Formula, Symmetry, Case, Functional, Remark, Result
Rb3Pr3P4S16, "P-1, triclinic", "point defect V_Pr, lattice site 2i, frac. coords [0.25, 0.47, 1.0]", r2SCAN+rVV10 with HSE06 band edges, further charges may be stable, number of unpaired non-4f electrons (q = +3) 0.00; number of unpaired non-4f electrons (q = +1) 0.00; number of unpaired non-4f electrons (q = -1) 0.00; number of unpaired non-4f electrons (q = -2) 1; number of unpaired non-4f electrons (q = -3) 0.00
Rb2BaPu2O7, "I4/mmm, tetragonal", -, r2SCAN shifted to the HSE06 gap, -, calculated E_onset − Eg 0.43 eV; photon energy hν at the 10 per micron onset of direct absorption 3.45 eV; α at 589 nm (direct transitions only) 0.00 per μm; theoretical maximum power conversion efficiency of a 0.5 μm thick solar cell from direct absorption 5.8 %
Na3Te2I, "P63/mmc, hexagonal", -, r2SCAN+rVV10, -, calculated Eg 1.01 eV
Ni7Ga, "Fm-3m, cubic", -, r2SCAN, -, colour parameter L* 83; color coordinate a* 3; CIE 1976 b* coordinate 0.00; CIELAB chroma C* 3
Li3SrNb4O12, "Im-3, cubic", "point defect Sr_Li (q = 0), 40-atom cell, chemical potentials of the pure elements", r2SCAN, -, formation energy E_f -0.60 eV
Mo2Nb2CN3, "Pmm2, orthorhombic", -, r2SCAN, -, mean density of states in a window of roughly ±0.2 eV centred on EF 0.264 states/eV per atom
Y5LuN6, C2/m, -, PBEsol, -, softest optical mode frequency at q = 0 (negative if unstable) 123.2 cm^-1
Cs2PtAs2S6, "P-3, trigonal", -, r2SCAN+rVV10, -, electron effective mass m* 0.92 mₑ